When L-Ta3LiO8 is calculated with r2SCAN, the conventional cell volume (48 atoms) is 549.1 Å³.